{"formula": "CaBePH", "sg": "P3m1", "xc": "r²SCAN+rVV10", "total spin moment [μB per formula unit]": 0.00}
{"formula": "Ti2RuO", "sg": "P21/m", "xc": "r2SCAN meta-GGA", "total spin moment [μB per formula unit]": 0.00}
{"formula": "Be2AlPN4", "sg": "I-42m", "xc": "r²SCANh", "total spin moment [μB per formula unit]": 0.00}
{"formula": "LiBaAsP6", "sg": "R3", "xc": "r2SCAN meta-GGA", "total spin moment [μB per formula unit]": 0.00}
{"formula": "MgZrTi", "sg": "Cmcm", "xc": "r2SCAN meta-GGA", "total spin moment [μB per formula unit]": 0.00}
{"formula": "SiI2", "sg": "P21/m", "xc": "r²SCAN+rVV10", "total spin moment [μB per formula unit]": 0.00}
{"formula": "Cs2V2Al2O7", "sg": "Cm", "xc": "PBE+U", "total spin moment [μB per formula unit]": 0.00}
{"formula": "Li3Sc2P3", "sg": "R-3m", "xc": "r2SCAN meta-GGA", "total spin moment [μB per formula unit]": 0.00}
{"formula": "La4Rh7Bi6", "sg": "Im-3m", "xc": "r2SCAN meta-GGA", "total spin moment [μB per formula unit]": 0.00}
{"formula": "SrCdHf2O6", "sg": "Pmc21", "xc": "r2SCAN meta-GGA", "total spin moment [μB per formula unit]": 0.00}
{"formula": "Sr2GaGeN", "sg": "P21/m", "xc": "r2SCAN meta-GGA", "total spin moment [μB per formula unit]": 0.00}
{"formula": "L12 Pd3Pt", "xc": "r2SCAN meta-GGA", "total spin moment [μB per formula unit]": 1.49}
{"formula": "cubic PrO2", "xc": "DFT-LDA", "remark": "another spin order may be lower", "total spin moment [μB per formula unit]": 1.00}
{"formula": "L12 Fe3Ni", "xc": "DFT (PBE)", "total spin moment [μB per formula unit]": 6.60}
{"formula": "Hf2TiC3", "sg": "P-3m1", "xc": "r2SCAN meta-GGA", "total spin moment [μB per formula unit]": 0.00}
{"formula": "TlGeTaO5", "sg": "C2/c", "xc": "r2SCAN meta-GGA", "total spin moment [μB per formula unit]": 0.00}